Computed values

formula & symmetry & theory & electron-phonon resistivity at 77 K in the Ziman approximation [μΩ-cm] \\
\hline
Pd7Tl & Fm-3m & the Boltzmann equation for a metal (r2SCAN, scaled by Ziman's formula, with PBEsol's spin-orbit correction) & 4.18 \\